Simulation summary

With r2SCAN+rVV10, we obtain for Pd2RhTe6 (P-31m) an imaginary part of the dielectric constant due to interband transitions at 0.5 eV of 75, an imaginary part of the dielectric constant due to interband transitions at 0.75 eV of 50, an imaginary part of the dielectric constant due to interband transitions at 1 eV of 40, an imaginary part of the dielectric constant due to interband transitions at 1.25 eV of 37, an imaginary part of the dielectric constant due to interband transitions at 1.5 eV of 31 and an imaginary part of the dielectric constant due to interband transitions at 2 eV of 23.